First-principles data

InB3P2As2 (P3m1) / HSE06 hybrid DFT / unit-cell volume 126.6 Å³ / number of atoms in the cell 8 / volume per atom 15.82 Å³
α-magnesium hydride (P42/mnm) / MACE-MPA-0+D3(BJ) (machine-learned potential) / unit-cell volume 58.22 Å³ / number of formula units Z 2
RuCu2 intermetallic (I4/mmm) / DFT-LDA / unit-cell volume 70.61 Å³ / number of formula units Z 2
zinc-blende SiGe (F-43m) / DFT (PBEsol) / unit-cell volume 169.7 Å³ / number of formula units Z 4
sodium tin oxide (Na8Sn4O11) (P1) / r2SCAN meta-GGA / unit-cell volume 290.0 Å³ / number of atoms in the cell 23 / volume per atom 12.61 Å³
Ti2Nb2CuZn intermetallic (P4mm) / r2SCAN meta-GGA / unit-cell volume (Z = 1) 95.34 Å³ / volume per atom 15.89 Å³
rubidium lithium zirconium selenide (Rb2Li2ZrSe4) (C2/m) / r2SCAN+rVV10 / unit-cell volume (18 atoms) 456.1 Å³
Sn3Ge5Si4C4 (Cm) / PET-OMat-S (machine-learned potential) / unit-cell volume 548.4 Å³ / number of formula units Z 2 / volume per atom 17.14 Å³
Li2In2S3Se (C2) / r2SCAN+SOC / unit-cell volume 378.3 Å³ / number of atoms in the cell 16
Cu3Au-type ZnPt3 / AM05 / unit-cell volume (Z = 1) 57.79 Å³ / volume per atom 14.45 Å³
ZrNb3C2N2 (P4/mmm) / DFT (PBEsol) / unit-cell volume 88.68 Å³ / number of atoms in the cell 8
RuNi3Si2 (P-3m1) / SevenNet-0 (machine-learned potential) / unit-cell volume (6 atoms) 69.91 Å³
calcium dysprosium tin sulfide (CaDy14SnS24) (R3) / r2SCAN meta-GGA / unit-cell volume (hexagonal axes) 3017 Å³ / number of formula units Z 3
SnGe12Si3 (P3m1) / HISS / unit-cell volume (16 atoms) 360.9 Å³
Hf3SnSe8 (P-3m1) / PBE+D3(BJ) / unit-cell volume (12 atoms) 298.1 Å³ / volume per atom 24.84 Å³
Mg6SO3Se2 (P1) / PET-MAD-S 1.6 (machine-learned potential) / unit-cell volume (12 atoms) 207.2 Å³
titanium tin hydride (Ti5Sn2H8) (P4/mmm) / DFT (PBEsol) / unit-cell volume 148.7 Å³ / number of formula units Z 1 / volume per atom 9.910 Å³
L12 TaIr3 / DFT-LDA / unit-cell volume 57.59 Å³ / number of atoms in the cell 4
yttrium indium ruthenium oxide (YInRu2O7) (Imma) / PET-OMat-S (machine-learned potential) (remark: not the ground state) / unit-cell volume 523.6 Å³ / number of formula units Z 4
AuTeCl (P21/m) / r2SCAN+D4 / unit-cell volume 166.0 Å³ / number of formula units Z 2 / volume per atom 27.67 Å³
rubidium nickel palladium fluoride (RbNiPdF5) (Pmmm) / r2SCAN+U / unit-cell volume (8 atoms) 129.5 Å³ / volume per atom 16.19 Å³
cubic perovskite BaNbO3 / HSE06 hybrid DFT / unit-cell volume 67.93 Å³ / number of atoms in the cell 5
C6H8N10 (P21/c) / r2SCAN+D4 / unit-cell volume 460.8 Å³ / number of atoms in the cell 48 / volume per atom 9.600 Å³
tantalum niobium oxide (TaNbO5) (Pmc21) / DFT (PBE) / unit-cell volume 248.4 Å³ / number of formula units Z 2
cesium sodium zirconium telluride (Cs2Na2ZrTe4) (C222) / r2SCAN+rVV10 / unit-cell volume (18 atoms) 767.5 Å³
lithium metatitanate (Cmmm) / TPSS / unit-cell volume 111.8 Å³ / number of formula units Z 2 / volume per atom 9.320 Å³
lithium ruthenium cadmium hydride (Li2RuCdH6) (Cm) / r2SCAN meta-GGA / unit-cell volume (Z = 2) 267.8 Å³
BaNiGeO (P4/nmm) / r2SCAN+rVV10 / unit-cell volume (Z = 2) 140.5 Å³
cadmium cyanamide (R-3m) / PET-OMat-S (machine-learned potential) / unit-cell volume (hexagonal axes, 12 atoms) 164.7 Å³
Ge7C (P-43m) / MACE-MPA-0 (machine-learned potential) / unit-cell volume (Z = 1) 159.3 Å³
HgZn3S4 (Cm) / Stillinger-Weber (force field) / unit-cell volume 338.7 Å³ / number of atoms in the cell 16 / volume per atom 21.17 Å³
potassium niobium sulfide (KNbS3) (Pm-3m) / HSE06 hybrid DFT / unit-cell volume 112.8 Å³ / number of formula units Z 1